Calculated properties

Crystal, Space group, Method, Spin part of the magnetisation [T]
monoclinic Cr₂Fe₃Rh₄, C2/m, r2SCAN+SOC, 0.43
tetragonal TiWNi₁₄, P4/mmm, r2SCAN+SOC, 0.31